DFT results

1. I41/amd YSi2(103) on Pnnm InS(010): r²SCAN+rVV10 shortest film–substrate distance 2.20 Å, interface dipole (ID) -1.51 eV
2. cubic ScS(100)/tetragonal SnO2(100): r²SCAN+rVV10 shortest film–substrate distance 1.84 Å, interface dipole (ID) -3.08 eV
3. Pm-3m MgAu(111) on R3m ZrCl2(0001): r²SCAN+rVV10 shortest film–substrate distance 3.13 Å, interface dipole (ID) 0.452 eV
4. tetragonal InGaP2(001) [zincblende (100)]/cubic CuBr(100), coincidence cell 2: r²SCAN+rVV10 shortest cross-interface distance d_min 2.16 Å
5. tetragonal Sn(100)/tetragonal Bi2O2Se(101): r²SCAN+rVV10 shortest film–substrate distance 2.15 Å
6. fcc Cu(100)/K2NiF4-type Ba2ZrS4(001): r²SCAN+rVV10 shortest film–substrate distance 2.46 Å, interface dipole (ID) 1.92 eV
7. tetragonal Hf5Te4(110)/PbFCl-type LaSF(001): r²SCAN+rVV10 shortest film–substrate distance 2.54 Å, interface dipole (ID) -0.89 eV
8. CrB-type NiB(110)/orthorhombic perovskite YScO3(001): r²SCAN+rVV10 shortest film–substrate distance 1.88 Å, interface dipole (ID) 0.05 eV
9. cubic Y3Al5O12(110)/orthorhombic Pb2OClF(001): r²SCAN+rVV10 shortest film–substrate distance 1.74 Å
10. cubic MgAl2O4(100)/cubic ZnAl2O4(100), coincidence cell 2: r²SCAN+rVV10 shortest film–substrate distance 1.91 Å
11. Pm-3m Ti3AlC(110) on Pnma CaSnO3(010): r²SCAN+rVV10 shortest film–substrate distance 1.80 Å, interface dipole (ID) 0.12 eV
12. cubic LaS(100)/rhombohedral RbDyS2(0001): r²SCAN+rVV10 shortest film–substrate distance 3.48 Å, interface dipole (ID) 0.328 eV
13. hexagonal ZnO(10-10)/trigonal SiO2(10-10): r²SCAN+rVV10 shortest film–substrate distance 1.67 Å
14. Pm-3m HfRu(110) on R-3m CaCN2(01-12): r²SCAN+rVV10 shortest film–substrate distance 2.28 Å, interface dipole (ID) 2.22 eV
15. tetragonal NbP(001)/cubic YN(100): r²SCAN+rVV10 shortest film–substrate distance 2.12 Å
16. 3C-Ag(110)/B3 BeTe(110): r²SCAN+rVV10 shortest film–substrate distance 2.45 Å, interface dipole (ID) -0.230 eV